Computed values

Within r2SCAN, tetragonal Ca2BiF2 in I4/mmm is found to have an EFG asymmetry parameter η at the F site of 0.00.
orthorhombic La2RhN3 in Immm was studied in r2SCAN, where its calculated VBM–CBM gap equals 0.00 eV.
monoclinic LiHoW2O8 in P2/c was studied in r2SCAN, where its phonon free energy at 50 K equals 71 meV per atom, its phonon free energy at 100 K equals 69 meV per atom, its phonon free energy at 200 K equals 59 meV per atom, its phonon free energy at 298 K equals 41 meV per atom, its phonon free energy at 600 K equals -47 meV per atom and its phonon free energy at 1000 K equals -218 meV per atom.
Within HSEsol, triclinic MgCdSn2P2As2 in P1 (uniaxial strain ∥ [100]: -1.5%) is found to have a wavenumber of the lowest-lying optical phonon at the Brillouin zone centre (negative if imaginary) of 61.41 cm-1.
triclinic SrAg2ZnF8 in P-1 was studied in r2SCAN, where its hole effective mass at 5° from [1−10] equals 4.6 m_e, its hole effective mass at 21° from [110] equals 12 m_e and its mh* (14° from c) equals 30 m_e.
tetragonal Sm2MgGe2 in P4/mbm was studied in r2SCAN, where its modulus of elasticity in shear equals 56 GPa and its modulus of elasticity equals 135 GPa.
orthorhombic EuThTe6 in Amm2 was studied in r2SCAN+rVV10, where its ΔEf equals -1.09 eV atom⁻¹.
Within PBEsol+D3, rhombohedral Ga7P5Sb2 in R3m (remark: doubtful: it includes the strain energy of another functional's geometry) is found to have a ΔEf of -0.25 eV atom⁻¹.
Ga 2p3/2 core electrons in cubic InGa3Sb4 in P-43m was studied in HSE06, where its core-level-to-VBM binding energy difference equals 1113.95 eV.
Within r2SCAN, LaNiPdSbAs in P4/nmm is found to have an average net Bader charge per La atom of 1.60 e, an average net Bader charge per Ni atom of -0.38 e, an average net Bader charge per Pd atom of -0.40 e, an average net Bader charge per Sb atom of -0.21 e and an average net Bader charge per As atom of -0.61 e.
Within r2SCAN, the 193Ir Mössbauer spectrum of Ir2CuSn4 in R-3m is found to have an iridium isomer shift referenced to metallic iridium of 0.07 mm/s.
A defect pair of a N dopant on an O site and an Al dopant on a Si site in tetragonal HfSiO4 in I41/amd was studied in r2SCAN, where its lowest total energy found for defects 3.3 Å apart minus that of the nearest pair in the -2 charge state equals -0.72 eV, its lowest total energy found for defects 3.53 Å apart minus that of the nearest pair in the -2 charge state equals -0.75 eV, its lowest total energy found for defects 3.99 Å apart minus that of the nearest pair in the -2 charge state equals -0.60 eV and its lowest total energy found for defects 4.34 Å apart minus that of the nearest pair in the -2 charge state equals -0.75 eV.
Within r2SCAN, tetragonal Sr2Zn4GaSn3 in P-4m2 is found to have an absorptive part of the interband relative permittivity at 3 eV of 21 and an absorptive part of the interband relative permittivity at 5 eV of 5.0.
Within r2SCAN, cubic Mg3AuN in Pm-3m is found to have an optical reflectivity R at 450 nm of 28 %, an optical reflectivity R at 550 nm of 69 %, an optical reflectivity R at 633 nm of 71 % and an optical reflectivity R at 650 nm of 71 %.
Within r2SCAN+rVV10, K2GaI5 in I4mm is found to have a me* (DOS) of 0.52 m_e, an effective density of states in the conduction band at 300 K of 9.4e+18 cm⁻³, an energy difference between the first and second conduction bands of 2.13 eV, a hole mass of 1.0 m_e, a hole DOS mass mdh of 3.3 m_e and a valence-band effective DOS at 300 K of 1.5e+20 cm⁻³.
chalcopyrite AgFeSe2 (r2SCAN-optimized structure) was studied in HSE06, where its calculated VBM–CBM gap equals 1.69 eV. As measured, AgFeSe2 (I-42d) has a band gap of 0.23 eV (chalcopyrite).